crystal, symmetry, case, method, strain normal to the (110) plane [%]
tetragonal YSi2, -, +1% (110) biaxial strain, r²SCAN, -0.673
Zr5WZn2, I4/mmm, -1% biaxial strain in the (110) plane, r²SCAN, 1.838
Hf3ZrO8, "P-4m2, No. 115", -2% (110) biaxial strain, PBEsol, 0.810